a-Si0.826C0.174:H (8 at.% H, ρ = 2.123 g/cm³)
functional: r2SCAN with HSE06's shift
remark: a learned potential made the glass; this method failed a lab check: refractive index
index of refraction (n) for 633 nm light: 3.667

amorphous Sn73Ge21Zr6 oxide
functional: r2SCAN with HSE06's shift
remark: a learned potential made the glass
index of refraction (n) for 633 nm light: 1.989